{"formula": "Al2 As2 Bi3 In3", "sg": "Imm2, no. 44", "xc": "r2SCAN meta-GGA", "remark": "metallic, and in good metals electrons carry most of the heat; the lattice part leaves out scattering by electrons, so may be too high", "lowest optical phonon frequency at Γ (imaginary shown as negative) [cm^-1]": 26.37, "orientation-averaged phonon thermal conductivity at 300 K [W/m-K]": 5.306, "orientation-averaged phonon thermal conductivity at 300 K for isotopically pure material [W/m-K]": 5.308}
{"formula": "Cl8 O1 Re2", "sg": "C2/m, no. 12", "xc": "r²SCAN+rVV10", "ΔE to next VB (same spin) [eV]": 0.08}
{"formula": "Cd1 Mg2 Se2 Te1", "sg": "Cmc2_1, no. 36", "xc": "r²SCAN+rVV10", "computed band gap of the nonpolar reference structure [eV]": 1.14}
{"formula": "Ge2 Ni8 P1", "sg": "Immm, no. 71", "xc": "r2SCAN meta-GGA", "interband imaginary permittivity ε″ at 0.5 eV": 65, "interband imaginary permittivity ε″ at 0.75 eV": 58, "interband imaginary permittivity ε″ at 1 eV": 38, "interband imaginary permittivity ε″ at 1.25 eV": 32, "interband imaginary permittivity ε″ at 1.5 eV": 27, "interband imaginary permittivity ε″ at 2 eV": 16}
{"formula": "Ca1 Ge1 Pd1 Ru1 Si1", "sg": "C222_1, no. 20", "xc": "PET-OMat-S (machine-learned potential)", "transverse acoustic velocity v_T in polycrystalline form [km/s]": 2.982, "θ_D^el [K]": 377.8}
{"formula": "NbCoNiCu", "sg": "Pmmm", "xc": "HSEsol", "transverse acoustic velocity v_T in polycrystalline form [km/s]": 2.181, "θ_D^el [K]": 322.1}
{"formula": "Cd2 Cl5 Cs1", "sg": "Cmcm, no. 63", "xc": "r²SCAN+rVV10", "elastic shear modulus [GPa]": 13, "E [GPa]": 32}
{"formula": "Li1 Na3 O5 Te1", "sg": "P-1, no. 2", "xc": "r2SCAN meta-GGA", "bulk modulus divided by modulus of rigidity": 1.50, "speed of longitudinal sound waves [km/s]": 5.52, "transverse wave speed c_T [km/s]": 3.28, "v_m [km/s]": 3.63, "Debye temperature (Θ_D) [K]": 476, "minimum lattice thermal conductivity [W/m-K]": 1.3}
{"formula": "Ca2Zn3In5", "sg": "Ibam", "xc": "r2SCAN meta-GGA", "volume-specific absorption cross-section σ_abs/V of a small sphere in H₂O (400–700 nm) [μm²/μm³]": 10, "volume-specific absorption cross-section σ_abs/V of a small sphere in H₂O (700–1350 nm) [μm²/μm³]": 4.6}
{"formula": "rock-salt PbSe", "sg": "Fm-3m", "case": "neutral Se vacancy, Se-rich", "xc": "r2SCAN meta-GGA", "formation energy [eV]": 2.56}
{"formula": "Au1 Cs1 Pa1 S3", "sg": "Cmcm, no. 63", "xc": "r²SCAN+rVV10", "hole mass along the a-axis [m_e]": 29}
{"formula": "Cr1 Ga1 Mn1 Rh1", "sg": "F-43m, no. 216", "xc": "r²SCAN with spin–orbit coupling", "Cr orbital magnetic moment (spin quantization axis along a) [Bohr magnetons]": -0.007, "Mn orbital magnetic moment (spin quantization axis along a) [Bohr magnetons]": 0.011, "Rh orbital magnetic moment (spin quantization axis along a) [Bohr magnetons]": 0.013}